DFT results

formula, symmetry, functional, result
NaLa2TlSe3S, "Pm, #6", vdW-DF2, theoretical band gap 1.77 eV
SrCdHf2O6, "Pmc2_1, #26", r²SCAN, density 8.32 g/cm³; energy above competing phases 26 meV/atom; cohesive energy 6.45 eV/atom